Task: estimate the DFT-r2SCAN result for monoclinic Ca₃Cu₃Ga₈ [C2/m].
Answer: R(450 nm) 60 %, R(550 nm) 64 %, R(633 nm) 68 % and R(650 nm) 69 %

Q: What does r²SCAN + spin-orbit coupling give for positive charge carriers (holes) in tetragonal Ca₄BiSbO [I4mm] (remark: The undoped crystal's own electrons and holes change the coefficient by 10 μV/K or more up to 10¹⁸ per cm³ at 900 K, and the second set's often at heavier doping and lower temperature too. Those values hang on the gap, and on giving electrons and holes the same relaxation time. r2SCAN usually makes a gap too narrow. HSE06 gives these bands a gap of 1.09 eV)?
A: The S at carrier concentration 1e+18 cm⁻³ and T = 900 K is 518 μV/K, the S at carrier concentration 1e+19 cm⁻³ and T = 900 K is 365 μV/K, the S at carrier concentration 1e+20 cm⁻³ and T = 900 K is 186 μV/K and the S at carrier concentration 1e+21 cm⁻³ and T = 900 K is 58 μV/K.

Task: estimate the HSE06 + spin-orbit coupling result for holes in Pb3ZrTi2O9 [Pmm2].
Answer: S at carrier concentration 1e+18 cm⁻³ and T = 600 K 577 μV/K, S at carrier concentration 1e+19 cm⁻³ and T = 600 K 379 μV/K, S at carrier concentration 1e+20 cm⁻³ and T = 600 K 192 μV/K and S at carrier concentration 1e+21 cm⁻³ and T = 600 K 58 μV/K

Q: What does r²SCAN+rVV10 give for Y5GeSe5 [C2/m]?
A: The free-carrier plasma frequency is 2.85 eV, the rms Fermi velocity ⟨v_F²⟩^(1/2) is 6.38 ×10⁵ m/s, the ρλ is 39.2 ×10⁻¹⁶ Ω m², the ωp,min is 2.59 eV, the maximum plasma energy ħω_p is 3.20 eV and the electrical resistivity times electron mean free path (ρ·λ) for transport along the best axis is 31.7 ×10⁻¹⁶ Ω m².